First-principles data

formula & space group & method & mean net atomic charge of Zn from Bader analysis [e] & mean net atomic charge of Sn from Bader analysis [e] & mean net atomic charge of Si from Bader analysis [e] & mean net atomic charge of N from Bader analysis [e] \\
\hline
Zn2SnSiN4 & No. 31 & r2SCAN meta-GGA & 1.12 & 2.06 & 3.15 & -1.86 \\